| compound | symmetry | theory | result |
|---|---|---|---|
| ZrTiNi2 | Amm2 | r2SCAN | energy above hull (E_hull) 39 meV/atom; atomization energy per atom 5.31 eV per atom; DOS at the Fermi level 0.55 per eV per atom; unrenormalised electronic heat capacity coefficient 5.20 mJ/(mol K²); mass density 7.05 g/cm³ |
| WMo3Fe8 | R3m | r2SCAN | energy above hull (E_hull) 148 meV/atom; atomization energy per atom 5.03 eV per atom; DOS at the Fermi level 0.99 per eV per atom; unrenormalised electronic heat capacity coefficient 28.1 mJ/(mol K²); mass density 9.82 g/cm³; spin-orbit-corrected formation energy per atom 0.149 eV per atom |
| Ta2VMn3 | P63/mmc | r2SCAN | energy above hull (E_hull) 21 meV/atom; atomization energy per atom 5.19 eV per atom; DOS at the Fermi level 0.85 per eV per atom; unrenormalised electronic heat capacity coefficient 12.00 mJ/(mol K²); mass density 11.23 g/cm³; spin-orbit-corrected formation energy per atom -0.145 eV per atom |
| L21 Co2HfGa | - | r2SCAN | energy above hull (E_hull) 0.0 meV/atom; atomization energy per atom 5.12 eV per atom; DOS at the Fermi level 0.24 per eV per atom; unrenormalised electronic heat capacity coefficient 2.28 mJ/(mol K²); mass density 11.14 g/cm³; spin-orbit-corrected formation energy per atom -0.460 eV per atom |
| Ag6Zn3In | P21/m | r2SCAN | energy above hull (E_hull) 27 meV/atom; atomization energy per atom 2.43 eV per atom; DOS at the Fermi level 0.26 per eV per atom; unrenormalised electronic heat capacity coefficient 6.1 mJ/(mol K²); mass density 9.52 g/cm³ |
| ScCoZn3 | P-1 | r2SCAN | energy above hull (E_hull) 102 meV/atom; atomization energy per atom 2.82 eV per atom; DOS at the Fermi level 0.51 per eV per atom; unrenormalised electronic heat capacity coefficient 5.95 mJ/(mol K²); mass density 6.65 g/cm³ |
| Au7Zn2Ga2 | Imm2 | r2SCAN | energy above hull (E_hull) 61 meV/atom; atomization energy per atom 3.08 eV per atom; DOS at the Fermi level 0.28 per eV per atom; unrenormalised electronic heat capacity coefficient 7.3 mJ/(mol K²); mass density 14.78 g/cm³; spin-orbit-corrected formation energy per atom -0.125 eV per atom |
| Pd3V4Te16 | C2/m | r2SCAN+rVV10 | energy above hull (E_hull) 86 meV/atom; atomization energy per atom 3.52 eV per atom; DOS at the Fermi level 0.38 per eV per atom; unrenormalised electronic heat capacity coefficient 20.7 mJ/(mol K²); mass density 7.10 g/cm³; spin-orbit-corrected formation energy per atom -0.335 eV per atom |
| Sc4Hf3ZrN8 | R-3m | r2SCAN | energy above hull (E_hull) 9 meV/atom; atomization energy per atom 7.06 eV per atom; DOS at the Fermi level 0.23 per eV per atom; unrenormalised electronic heat capacity coefficient 8.5 mJ/(mol K²); mass density 8.27 g/cm³; spin-orbit-corrected formation energy per atom -2.105 eV per atom |
| WCoNi2 | Cmcm | r2SCAN | energy above hull (E_hull) 73 meV/atom; atomization energy per atom 5.47 eV per atom; DOS at the Fermi level 0.46 per eV per atom; unrenormalised electronic heat capacity coefficient 4.32 mJ/(mol K²); mass density 12.94 g/cm³; spin-orbit-corrected formation energy per atom 0.033 eV per atom |
| Y4PNSe2 | P2/m | r2SCAN | energy above hull (E_hull) 88 meV/atom; atomization energy per atom 5.65 eV per atom; DOS at the Fermi level 0.30 per eV per atom; unrenormalised electronic heat capacity coefficient 5.76 mJ/(mol K²); mass density 5.45 g/cm³ |
| Ba5Ca4 | I4/mmm | r2SCAN | energy above hull (E_hull) 21 meV/atom; atomization energy per atom 2.04 eV per atom; DOS at the Fermi level 0.67 per eV per atom; unrenormalised electronic heat capacity coefficient 14.22 mJ/(mol K²); mass density 2.78 g/cm³ |